Calculated properties

trigonal HfSnSe3Te [P3m1] / r²SCAN+rVV10 / density of states within about 0.2 eV of the Fermi level 0.099 states/eV per atom
orthorhombic Sr4AuCd3 [Pmm2] / HSE / density of states within about 0.2 eV of the Fermi level 0.680 states/eV per atom
CoNiZn2 [Fm-3m], (110) surface, 6.0 Å film / BEEF-vdW / density of states within about 0.2 eV of the Fermi level 0.949 states/eV per atom / spin polarisation near the Fermi level -54.48 % / largest spin moment on one atom 1.125 μB
orthorhombic MgRuCuZn [Pmmm] / AM05 / density of states within about 0.2 eV of the Fermi level 0.435 states/eV per atom / mean Fermi velocity 4.258 10⁵ m/s
monoclinic LaPtAu2 [C2/c], under 1.5 GPa / rMS-RPBEl / density of states within about 0.2 eV of the Fermi level 0.439 states/eV per atom
black P [Cmce], -2.25% uniaxial strain along [100] / rVV10 / density of states within about 0.2 eV of the Fermi level 0.027 states/eV per atom / energy relative to the unstrained cell 5.245 meV/atom / uniaxial stress, positive in tension -3.724 GPa
HfPdAg [I4mm], +1% uniaxial strain along [110] / BLYP / density of states within about 0.2 eV of the Fermi level 0.398 states/eV per atom / mean Fermi velocity 5.186 10⁵ m/s
Hf3Ti2In, film with its surfaces parallel to the (010) planes, ~13 Å slab cut parallel to {110} of the tetragonal parent structure, with Al occupying the outermost Ti sites / r²SCAN / density of states within about 0.2 eV of the Fermi level 1.126 states/eV per atom
La5AuSn2 [Pbam], (010) surface, 12.8 Å film / WC / density of states within about 0.2 eV of the Fermi level 0.844 states/eV per atom
In2Al3N3P2 [R3m] / MS0 / density of states within about 0.2 eV of the Fermi level 0.066 states/eV per atom
tetragonal BaSr2Cd [I4/mmm], using the BaSr2Zn cell parameters / GGA-PBEsol / density of states within about 0.2 eV of the Fermi level 0.904 states/eV per atom
hexagonal Ca6PdBi2 [P-62m], (10-10) slab, thickness t = 21.7 Å / r²SCAN / density of states within about 0.2 eV of the Fermi level 0.570 states/eV per atom
orthorhombic Cd3Cu [Pmm2], using the Ag3Cu cell parameters / DFT-LDA / density of states within about 0.2 eV of the Fermi level 0.214 states/eV per atom / Drude plasma energy (mean over directions) 8.723 eV / resistivity times mean free path, ρλ (mean over directions) 9.630 10⁻¹⁶ Ω m²
rhombohedral W2Co3Ni3 [R32], (10-10) slab, thickness t = 7.7 Å / GGA-PBEsol / density of states within about 0.2 eV of the Fermi level 1.022 states/eV per atom / spin polarisation near the Fermi level -9.75 % / largest spin moment on one atom 1.116 μB
tetragonal MnFe2Pt [I-4m2], using the MoFe2Pt cell parameters / HSEsol / density of states within about 0.2 eV of the Fermi level 0.459 states/eV per atom / spin polarisation near the Fermi level -55.20 % / largest spin moment on one atom 3.963 μB
Au3Ga2B [Pmm2], on the lattice of Ir3Ga2B / DFT-LDA / density of states within about 0.2 eV of the Fermi level 0.293 states/eV per atom
Ta4W, film with its surfaces parallel to the (100) planes, ≈7-Å-thick layer, film plane {210} in the underlying cubic frame, outermost Ta exchanged for Mo / GGA-PBEsol / density of states within about 0.2 eV of the Fermi level 0.965 states/eV per atom
orthorhombic Nb3Mo5 [Imm2] / HISS / density of states within about 0.2 eV of the Fermi level 0.392 states/eV per atom
L12 Al3Y / TM / density of states within about 0.2 eV of the Fermi level 0.302 states/eV per atom / mean Fermi velocity 8.036 10⁵ m/s
tetragonal EuAg2GaGe [I4mm] / LDA+U / density of states within about 0.2 eV of the Fermi level 0.403 states/eV per atom / spin polarisation near the Fermi level -2.29 % / largest spin moment on one atom 6.725 μB
orthorhombic Y2TiNiCu2Al3 [Amm2] / vdW-DF3-opt2 / density of states within about 0.2 eV of the Fermi level 0.886 states/eV per atom
Ni2B [I4/mcm], at 4.5 GPa / AM05 / density of states within about 0.2 eV of the Fermi level 0.601 states/eV per atom
trigonal In3AlNSb3 [P3m1], using the In3AlNAs3 cell parameters / GGA-PBEsol / density of states within about 0.2 eV of the Fermi level 0.182 states/eV per atom
rhombohedral PdAu2Sn4 [R-3m] / optB88-vdW / density of states within about 0.2 eV of the Fermi level 0.454 states/eV per atom
hexagonal YPd2Al3 [P6/mmm] / DFT-LDA / density of states within about 0.2 eV of the Fermi level 0.415 states/eV per atom
CaCu5-type SrPt5 / HSE12 / density of states within about 0.2 eV of the Fermi level 0.439 states/eV per atom
monoclinic BaNi2Al2 [C2/m], using the BaNi2Ga2 cell parameters / OFR2 / density of states within about 0.2 eV of the Fermi level 0.659 states/eV per atom
hexagonal U2NiZnSn2 [P-6m2] / HSE / density of states within about 0.2 eV of the Fermi level 0.518 states/eV per atom / spin polarisation near the Fermi level 22.93 % / largest spin moment on one atom 2.302 μB
hexagonal Zr3PtPd2Al3 [P-62m], (10-10) slab, thickness t = 17.9 Å / GGA-PBEsol / density of states within about 0.2 eV of the Fermi level 0.705 states/eV per atom
cubic PdAg [Fd-3m] / BEEF-vdW (remark: doubtful) / density of states within about 0.2 eV of the Fermi level 0.516 states/eV per atom
tetragonal Sr2Pd4As3 [I-4m2] / r²SCAN+D3(BJ)-ATM (remark: doubtful) / density of states within about 0.2 eV of the Fermi level 0.458 states/eV per atom
tetragonal Sc2HfPd [P4/mmm], using the Sc2HfCu cell parameters / GGA-PBEsol / density of states within about 0.2 eV of the Fermi level 1.179 states/eV per atom / mean Fermi velocity 2.758 10⁵ m/s / Drude plasma energy (mean over directions) 4.395 eV / Drude plasma energy (in the basal plane) 4.689 eV / Drude plasma energy (along c) 3.739 eV / resistivity times mean free path, ρλ (mean over directions) 9.404 10⁻¹⁶ Ω m²